BaSrAgBi (F-43m) by r²SCAN (remark: doubtful: the gap is so narrow that the bands may be inverted) → hole conductivity effective mass (directional harmonic mean) 0.186 mₑ
alpha-triphosphorus pentanitride (C2/c), substitutional As impurity at the P site (AsP) (site 2 of 2), 8.33% As doping by HSE → unit-cell parameter a 8.166 angstrom, unit-cell parameter b 5.910 angstrom, cell parameter along the c axis 9.197 angstrom, mean dopant-site bond length (CN = 4) 1.753 angstrom, relative variation of the volume per atom 1.543 %